formula & space group & experiment & functional & B_0 [GPa] \\
\hline
carbon dioxide phase I & - & bulk modulus = 6.1 GPa (I) & optB88-vdW & 13 \\
BaTiO3 & P21/m & BaTiO3 (P4mm): bulk modulus = 156 GPa & r2SCAN & 56 \\
ErCoSi & Pnma & - & r2SCAN & 108 \\
YCrB4 & Pbam & - & r²SCAN+rVV10 & 206 \\
Nd3CuSiS7 & P63 & - & r2SCAN & 72 \\
clinopyroxene CaCoSi2O6 & - & - & r²SCAN+U & 119 \\
Ba3ScTe5 & P63/mcm & - & r²SCAN+rVV10 & 36 \\
YZr2Sn & Cmcm & - & r2SCAN & 79 \\
MgHg2S3 & Immm & - & PBEsol & 79 \\
thortveitite-type dicalcium diarsenate & - & - & r²SCAN+rVV10 & 91 \\
Ti2CSi & Pmc21 & - & PBEsol & 203 \\
TiNi2Al5 & I4/mmm & - & r2SCAN & 136 \\